Compound & Symmetry & System & Functional & Remark & Result \\
\hline
ordered ZnTe$_{0.2}$Se$_{0.8}$ & R3m & (11$\bar{2}$0)-oriented surface, terminated by Zn$_{5}$TeSe$_{4}$ over Zn$_{5}$TeSe$_{4}$ & DFT (r2SCAN) & - & change in distance of the outermost Te atoms from the slab midplane on relaxation 0.48 Å; change in distance of the outermost Se atoms from the slab midplane on relaxation 0.06 Å \\
InNi$_{2}$Sr$_{2}$ & C2/c & - & DFT (r2SCAN) & - & Fermi-level density of states 0.52 per eV per atom \\
P$_{2}$PdSi$_{3}$ & P1 & - & DFT (r2SCAN) & - & hole effective mass at 18° from [101] 0.17 m_0; hole effective mass at 20° from [1$\bar{1}$0] 0.48 m_0; hole effective mass at 16° from [11$\bar{1}$] 0.86 m_0 \\
P-43m Cu3TaS4(110) on I-42d CuInS2(110) & - & - & r²SCAN+rVV10 & - & work of separation W$_{sep}$ 0.659 J/m^2; minimum distance across the interface d$_{min}$ 2.21 Å; interface dipole -0.115 eV \\
AgMnSe$_{4}$Sn & Imma & 300 K & DFT (r2SCAN) & metallic, and in good metals electrons carry most of the heat; the lattice part leaves out scattering by electrons, so may be too high & κ$_{ph}$ ∥ a 1.6 W/m·K; b-axis lattice thermal conductivity 2.1 W/m·K; c-axis phonon thermal conductivity k$_{ph}$ 1.6 W/m·K \\
LiPr2OsO6 & P21/c & at 600 K & DFT (r2SCAN) & - & third- to second-order force ratio F$_{3}$/F$_{2}$ in percent at classical thermal displacements 22; four-phonon scattering as a percentage of all scattering of heat-carrying phonons 12; off-diagonal contribution to lattice thermal conductivity in percent 26 \\
1T'-tungsten ditelluride & P2$_{1}$/m & - & r²SCAN+rVV10 & - & CIELAB lightness L* 68; colour parameter a* 1; colour coordinate b* -4; C*$_{ab}$ 4 \\
CaMg$_{2}$O$_{6}$W & R3 & - & hybrid DFT (HSE06) & - & calculated bandgap 5.0 eV \\
Co$_{4}$PtTi & F$\bar{4}$3m & - & DFT (r2SCAN) & - & dip position in the reflection spectrum 450 nm; reflectance at the dip 53 % \\
La3Ru2Ga2 & P21/m & - & DFT (r2SCAN) & - & calculated density 7.66 g/cm3; energy relative to competing phases 42 meV atom⁻¹; E$_{coh}$ per atom 4.83 eV/atom; DOS at the Fermi level 0.75 per eV per atom \\
MgMn$_{6}$Nb$_{4}$O$_{18}$ & P3 & - & r²SCAN+U shifted to the HSE06 gap & - & calculated excess of the optical onset over the energy gap 0.47 eV; lowest photon energy with direct absorption coefficient α$_{dir}$ ≥ 10 μm⁻¹ 3.27 eV; coefficient of direct absorption for 589 nm light 2.5 per μm; ideal PCE at 0.5 μm absorber thickness (direct transitions only) 20.4 % \\
NpO$_{10}$P$_{2}$Zn$_{2}$ & C2/m & - & r²SCAN+U & - & mean atomic volume 13 Å³ per atom \\
IrO$_{12}$Y$_{6}$ & R$\bar{3}$ & - & Boltzmann equation in r²SCAN & - & coherence fraction κ$_{C}$/(κ$_{P}$ + κ$_{C}$) at 300 K from r2SCAN BTE calculations 8.11 %; mean relative phonon linewidth at 300 K (BTE, r2SCAN) 2.05 % \\
Cu$_{3}$InSe$_{4}$ & I$\bar{4}$2m & - & r²SCAN+D4 & doubtful: it includes the strain energy of another functional's geometry & E$_{f}$ -0.4 eV/atom \\
ScZr$_{3}$ & Pm$\bar{3}$m & - & r²SCAN with the coupling to phonons & - & r2SCAN Sommerfeld coefficient 33.60 mJ/(mol K²) \\
As$_{2}$AuK$_{5}$ & P6$_{3}$/mmc & p-type carriers & r²SCAN with spin–orbit coupling & The undoped crystal's own electrons and holes change the coefficient by 10 μV/K or more up to 10¹⁸ per cm³ at 600 K and up to 10¹⁹ at 900 K, and the second set's often at heavier doping and lower temperature too. Those values, of which some even have their sign reversed, hang on the gap, and on giving electrons and holes the same relaxation time. r2SCAN usually makes a gap too narrow. HSE06 gives these bands a gap of 1.00 eV & thermoelectric power (TEP) at 300 K with doping of 1e+18 per cubic centimetre 741 μV/K; thermoelectric power (TEP) at 300 K with doping of 1e+19 per cubic centimetre 543 μV/K; thermoelectric power (TEP) at 300 K with doping of 1e+20 per cubic centimetre 346 μV/K; thermoelectric power (TEP) at 300 K with doping of 1e+21 per cubic centimetre 154 μV/K \\